Calculated properties

Within PET-OMat-S (machine-learned potential), K₂NaP (F4̄3m, cubic) is found to have a cell volume V (16 atoms) of 448.9 Å³.